Calculated properties

[r²SCAN] monoclinic CaN (C2/m, monoclinic), T/K = 600: force from third-order IFCs as % of that from second-order IFCs at classical thermal displacements = 28
[r²SCAN+rVV10 shifted to the HSE06 gap] C20H30F6FeP (C2/m): n (E ∥ b, λ = 589 nm) = 1.61, principal refractive index at 589 nm (axis inclined 8° to c) = 1.61, refractive index at 589 nm nearly normal to the bc plane = 1.70
[r²SCAN's bands fitted to HSE06's (with spin-orbit coupling)] rhombohedral HgCd4S5 (R3m, rhombohedral): HSE06 band gap of the underlying bands, including spin–orbit coupling = 1.54 eV
[r²SCAN with HSE06 band edges] BaW2TeO9 (P21), O vacancy, site 2a at 0.21 0.68 0.06, in the growth that favours it most (remark: further charges may be stable): ΔEf(q = +2) with the Fermi energy at the VBM = -4.26 eV, ΔEf(q = 0) with the Fermi energy at the VBM = 2.29 eV
[r²SCAN+U+rVV10] monoclinic Mn4(C2O4)(PO4)2·2H2O (P2_1/c, monoclinic): maximum sphere-projected spin moment = 4.22 μ_B, energy of the lowest competing magnetic order relative to the lowest altermagnetic order = -1.5 meV per magnetic atom
[r²SCAN] MnNiRhPt (Pmmm): EFG tensor eigenvalue Vzz for Mn = 1.41 ×10²¹ V/m², magnitude of CQ(Mn) = 11.3 MHz, highest pure quadrupole resonance frequency of manganese = 3.38 MHz, EFG tensor eigenvalue Vzz for Ni = -1.31 ×10²¹ V/m², Ni-site field-gradient asymmetry parameter = 0.65
[r²SCAN+rVV10] triclinic C17H12FNO (P-1, triclinic): splitting of the top two valence bands = 0.00 eV
[HSE] orthorhombic NaAu3Co4O8 (Imm2, orthorhombic): computed E_gap = 1.38 eV
[r²SCAN+rVV10] cubic AgBi3 (Im-3m, cubic): V/N = 29.8 Å³ per atom
[r²SCAN shifted to the HSE06 gap + spin-orbit coupling] rhombohedral Fr2NaGaF6 (R-3m, rhombohedral): direct-transition absorption onset at α = 1 × 10⁴ cm⁻¹ = 7.74 eV, computed absorption threshold measured from the band-gap energy = 0.11 eV, direct-transition absorption onset at α = 10 × 10⁴ cm⁻¹ = 8.61 eV, α_dir(589 nm) = 0.00 per μm, photovoltaic efficiency limit of a 0.5 μm film from direct optical transitions = 0.0 %
[r²SCAN+rVV10] SrCaP2 (P-62m): rms vibrational amplitude of strontium in the c direction at 298 K = 0.088 Å, rms displacement of Sr perpendicular to c at 298 K = 0.090 Å, rms vibrational amplitude of calcium in the c direction at 298 K = 0.093 Å, rms displacement of Ca perpendicular to c at 298 K = 0.091 Å, rms vibrational amplitude of phosphorus in the c direction at 298 K = 0.086 Å, rms displacement of P perpendicular to c at 298 K = 0.095 Å
[r²SCAN] hexagonal Mn6GaGe (P-6m2, hexagonal): largest atomic magnetic moment = 3.69 μ_B, spontaneous magnetization = 0.61 T, magnitude of the spin polarisation P at the Fermi energy = 32 %, energetic preference for ferromagnetism over the lowest-lying alternative ordering = -86 meV per magnetic atom
[r²SCAN] cubic NaSrCrH6 (F-43m, cubic): minimum chromium–hydrogen bond distance d_min = 1.71 Å, minimum sodium–hydrogen bond distance d_min = 2.65 Å, minimum strontium–hydrogen bond distance d_min = 2.65 Å
[r²SCAN+U shifted to the HSE06 gap] monoclinic Ca2TiReO6 (P2_1/m, monoclinic): refractive index for 589 nm light polarised at an angle of 6° to the a-axis = 3.00, refractive index at 589 nm nearly normal to the ab plane = 3.12, n (E ∥ b, λ = 589 nm) = 3.30
[PBEsol+D3(BJ)] tetragonal InGaAl2N4 (P-42m, tetragonal), under biaxial strain of +2% in the (001) plane: E(ε) − E(0) = 5.795 meV atom⁻¹, avg. in-plane stress (+ = tension) = 4.067 GPa
[r²SCAN] rhombohedral Fe2Co2Al (R-3m, rhombohedral): minimum iron–cobalt bond distance d_min = 2.42 Å, minimum cobalt–aluminum bond distance d_min = 2.47 Å
[MACE-MPA-0 (machine-learned potential)] trigonal PtPd2Te3Se3 (P3m1, trigonal): bulk modulus B0 = 51 GPa
[MACE-MPA-0 (machine-learned potential)] tetragonal ZrIrGa5 (P4/mmm, tetragonal): V/N = 17.3 Å³ per atom
[HSE] La3Zn2Sn2 (Immm), (100) surface, 8.9 Å film: density of states within about 0.2 eV of the Fermi energy = 0.803 states/eV per atom
[r²SCAN] Ba3Te2O9 (P63/mmc) (remark: without LO-TO splitting): highest optical phonon frequency at Γ = 765 cm⁻¹
[r²SCAN] orthorhombic Y3Au2Zn2Si4 (Immm, orthorhombic): mean Y Bader volume = 15.6 Å³, mean Au Bader volume = 27.5 Å³, mean Zn Bader volume = 15.3 Å³, mean Si Bader volume = 19.4 Å³
[r²SCAN] orthorhombic V6InSn (Amm2, orthorhombic): density = 7.14 g cm⁻³, signed distance to the hull of all other phases (positive above) = 9 meV atom⁻¹, E_coh per atom = 4.29 eV/atom, Fermi-level density of states = 0.76 per eV per atom
[HSE] Cd2Zn3S2Te3 (R3m), (11-20) surface, 6.3 Å film: CBM depth below vacuum = 3.46 eV
[r²SCAN+rVV10] amorphous In–Sn–Zn–O (13.5 at.% In, 13.5 at.% Sn, 12.7 at.% Zn and 60.2 at.% O) (remark: a learned potential made the glass): harmonic phonon specific heat at 100 K = 0.176 J/(g K), harmonic phonon specific heat at 150 K = 0.255 J/(g K), harmonic phonon specific heat at 200 K = 0.317 J/(g K), harmonic phonon specific heat at 250 K = 0.361 J/(g K), harmonic phonon specific heat at room temperature = 0.393 J/(g K), harmonic phonon specific heat at 400 K = 0.433 J/(g K)